Computed values

Task: estimate the PET-OMat-S (machine-learned potential) result for the Ni-Cu compound Ni3Cu in C2/m.
Answer: conventional cell volume 87.77 Å³, number of atoms in the cell 8 and volume per atom 10.97 Å³

Task: estimate the GFN1-xTB (tight binding) result for diamond cubic Sn.
Answer: cell volume V (8 atoms) 275.5 Å³ and volume per atom 34.44 Å³

Task: estimate the DFT (LDA) result for BaSrGa4O8 in P-31m.
Answer: unit-cell volume 196.6 Å³, number of formula units Z 1 and volume per atom 14.04 Å³

Task: estimate the DFT (PBEsol) result for the Au-Cu-Ag compound AuCuAg2 in P4/mmm.
Answer: volume of the conventional unit cell (Z = 1) 61.89 Å³

Task: estimate the AM05 result for HfSn5N8 (hafnium tin nitride) in R-3m.
Answer: unit-cell volume (hexagonal axes) 555.9 Å³ and number of formula units Z 3

Task: estimate the PET-OMat-S (machine-learned potential) result for Be2ZnCdSe4 (beryllium zinc cadmium selenide) in Pm.
Answer: volume of the conventional unit cell (8 atoms) 172.3 Å³

Task: estimate the DFT (PBEsol) result for Pb3SrO4 (lead strontium oxide) in Cmmm.
Answer: unit cell volume (Z = 2) 275.8 Å³

Q: What does r2SCAN-L give for the Sr-Zn compound SrZn5 in P6/mmm?
A: The conventional cell volume is 111.2 Å³ and the number of atoms in the cell is 6.

Task: estimate the PET-OMat-S (machine-learned potential) result for HfNbNi2 in P4/mmm.
Answer: cell volume 61.10 Å³ and number of formula units Z 1

Task: estimate the DFT (LDA) result for the Ti-In compound Ti8In in I4/mmm.
Answer: cell volume V (Z = 2) 297.5 Å³

Task: estimate the PBE+D3 result for RbAsF6 in R-3 (remark: doubtful).
Answer: conventional cell volume (hexagonal axes, 24 atoms) 403.3 Å³

Task: estimate the DFT (PBEsol) result for Zr6RuSe (zirconium ruthenium selenide) in P-1.
Answer: cell volume 168.5 Å³ and number of atoms in the cell 8